Calculated properties

cubic GaRhV6 (space group Pm-3, No. 200) was studied in PET-OMAD-S (machine-learned potential), where its speed of sound (longitudinal, polycrystalline) equals 6.212 km s⁻¹, its S-wave velocity of the polycrystalline material equals 3.212 km s⁻¹ and its θD from elastic constants equals 453.8 K.